Crystal & Symmetry & Theory & Remark & Total spin moment per formula unit [μB] \\
\hline
Hf2NbCrC4 & R-3m & r²SCAN & - & 0.00 \\
Li3N & P6/mmm & r²SCAN & - & 0.00 \\
Li₂RhGa & F4̄3m & r²SCAN & - & 0.00 \\
Na₂LiAlF₆ & Fm3̄m & PBE0 & - & 0.00 \\
rhombohedral YOF & R-3m & r²SCAN & - & 0.00 \\
BaMnSb₂ & P4/nmm & r²SCAN & - & 0.00 \\
Tc₃Pd₄ & P6₃/m & r²SCAN & - & 0.00 \\
Ti₂NbCo₃ & Imma & r²SCAN & - & 3.79 \\
K₂MnReF₁₂ & R3̄m & HSE & another spin order may be lower & 4.0 \\
orthorhombic La₂TiO₅ & - & r2SCAN+U & - & 0.00 \\
ScMn₂Si₂ & I4/mmm & WC & other calculations of this phase find no net moment & 3.36 \\
Mn₃SnH & Pm3̄m & r²SCAN & - & 0.00 \\